Calculated properties

| Formula | Symmetry | Method | Result |
|---|---|---|---|
| InAl2GaO6 | No. 8 | MACE-MPA-0 (machine-learned potential) | volume of the unit cell 225.6 Å³; number of formula units Z 2 |
| Zr6N5 | C2/m | r2SCAN | volume of the unit cell 290.6 Å³; number of atoms in the cell 22 |
| BaGe2As2 | No. 105 | r2SCAN | volume of the unit cell 537.8 Å³; number of formula units Z 4 |
| CH4N2Se | No. 14 | rVV10 | volume of the unit cell 406.6 Å³; number of atoms in the cell 32; volume per atom 12.71 Å³ |
| Sn3O5Te | No. 4 | r²SCAN+rVV10 | volume of the unit cell (Z = 8) 1141 Å³ |
| NpAu2 | P6/mmm | r2SCAN | volume of the unit cell (3 atoms) 67.50 Å³; volume per atom 22.50 Å³ |
| GeV2S7 | No. 1 | r²SCAN+rVV10 | volume of the unit cell 438.4 Å³; number of atoms in the cell 20 |
| ordered Na0.5Li0.5VMoO6 | No. 2 | r²SCAN+rVV10 | volume of the unit cell 215.1 Å³; number of atoms in the cell 18; volume per atom 11.95 Å³ |